TaSiC₂ [R3m, rhombohedral]; PET-OMat-S (machine-learned potential); lowest Γ-point phonon frequency excluding acoustic modes (imaginary reported as negative) 143.6 cm-1
CeTi₂Si₂C [P4/mmm, tetragonal]; r²SCAN; energy relative to competing phases 17 meV per atom; Fermi-level density of states 0.54 per eV per atom
Sr2AgO2Cl [R-3m]; r²SCAN; compression modulus 55 GPa
SiC [P-6m2]; GFN1-xTB (tight binding); average DOS within approximately ±0.2 eV of the Fermi level 0.402 states/eV per atom; Fermi velocity averaged over the Fermi surface 5.713 10⁵ m/s; energy relative to zinc blende 1372 meV per atom
BaRh₂P₂ [I4/mmm, tetragonal]; r²SCAN; r2SCAN plasma frequency 4.26 eV; r2SCAN resistivity of a square wire of width 8 nm at room temperature 42.6 μΩ cm; r2SCAN electron-phonon resistivity at 77 K in the Ziman approximation 5.35 μΩ cm; phonon-limited (1/ρ)(dρ/dT) at room temperature from r2SCAN 0.37 % per K; electron transport lifetime τ_tr at room temperature (Drude model, r2SCAN) 7.4 fs; r2SCAN electrical resistivity anisotropy ratio (max/min) 1.5
Li₂NiFeO₄ [P2/m, monoclinic]; r²SCAN (remark: the magnetic order is undecided); net spin moment 0.8 μB/atom
NdScN2 [R-3m]; GGA-PBE; enthalpy of formation -1.5 eV atom⁻¹
CaHF (calcium fluoride hydride) [P-62m, hexagonal]; r²SCAN; cell volume per atom 12 Å3/atom